MnLa$_2$C$_2$ (space group C2/m) / DFT-r2SCAN / elastic constant (C44): 28.0 GPa / elastic constant (C55): 31.4 GPa / elastic constant (C66): 29.9 GPa / elastic constant (C15): -8.1 GPa / elastic constant (C25): -18.0 GPa / elastic constant (C35): 4.9 GPa
Ba2CoNbO6 (space group I4/mmm) / r2SCAN+U / elastic constant (C11): 245 GPa / elastic constant (C12): 51.8 GPa / elastic constant (C13): 111 GPa / elastic constant (C33): 320 GPa / elastic constant (C44): 99.8 GPa / elastic constant (C66): 66.5 GPa
In$_2$MnSeS$_3$ (space group P1) / r2SCAN+rVV10 / elastic constant (C11): 45.8 GPa / elastic constant (C12): 29.6 GPa / elastic constant (C13): 29.8 GPa / elastic constant (C22): 45.6 GPa / elastic constant (C23): 29.5 GPa / elastic constant (C33): 51.7 GPa
C4H5CoN9 (space group P21/c) / r2SCAN+rVV10 / elastic constant (C11): 50.5 GPa / elastic constant (C12): 32.7 GPa / elastic constant (C13): 15.2 GPa / elastic constant (C22): 41.7 GPa / elastic constant (C23): 19.6 GPa / elastic constant (C33): 45.5 GPa
Rh$_2$ZrHfSb$_2$ (space group R3m) / DFT-r2SCAN / elastic constant (C11): 246 GPa / elastic constant (C12): 105 GPa / elastic constant (C13): 103 GPa / elastic constant (C33): 248 GPa / elastic constant (C44): 67.8 GPa / elastic constant (C14): -3.6 GPa
Pt$_5$YCa$_4$ (space group P4/mmm) / DFT-r2SCAN / elastic constant (C11): 124 GPa / elastic constant (C12): 68.6 GPa / elastic constant (C13): 59.3 GPa / elastic constant (C33): 117 GPa / elastic constant (C44): 37.3 GPa / elastic constant (C66): 39.6 GPa
IrNi$_4$Ca$_2$Sb$_3$ (space group P$\bar{4}$m2) / DFT-r2SCAN / elastic constant (C11): 149 GPa / elastic constant (C12): 52.5 GPa / elastic constant (C13): 95.3 GPa / elastic constant (C33): 157 GPa / elastic constant (C66): 27.4 GPa
Cu$_3$SiSe$_2$S$_2$ (space group C2) / DFT-r2SCAN / elastic constant (C11): 128 GPa / elastic constant (C12): 70.6 GPa / elastic constant (C13): 54.8 GPa / elastic constant (C22): 103 GPa / elastic constant (C23): 69.6 GPa / elastic constant (C33): 118 GPa